We ran r²SCAN+U on rutile-type CoF$_2$ and found that its maximum altermagnetic splitting ΔE$_{max}$ is 0.40 eV, its average altermagnetic (AM) splitting of opposite-spin bands is 0.043 eV and its energy by which the lowest altermagnetic ordering is favored over its best non-AM competitor is 2.2 meV per magnetic atom.